Compound & Symmetry & Functional & Remark & Total magnetic moment [μB per formula unit] \\
\hline
K$_2$IrH$_2$F$_8$ & P2$_1$/c & r2SCAN meta-GGA & - & 1.00 \\
Hf$_2$Co$_2$Ir$_2$GaAl & P$\bar{4}$m2 & r2SCAN meta-GGA & - & 0.00 \\
Fe$_2$SnCl$_6$ (iron tin chloride) & C2/m & r2SCAN+U & - & 0.00 \\
NaCoGe3O8 & Pc & PBE+U & another spin order may be lower & 4.00 \\
Dy-Hg-Sn compound Dy$_2$HgSn$_2$ & P4/mbm & r2SCAN meta-GGA & 4f moments left out & 0.00 \\
Rb$_2$NbO$_3$F & Cm & DFT (PBEsol) & - & 0.00 \\
Y-Pd-Au compound Y$_3$Pd$_7$Au$_2$ & Cmmm & r2SCAN+rVV10 & - & 0.00 \\
Mn$_2$CoNb$_2$O$_8$ (manganese cobalt niobium oxide) & C2/c & PBE+U & - & 0.00 \\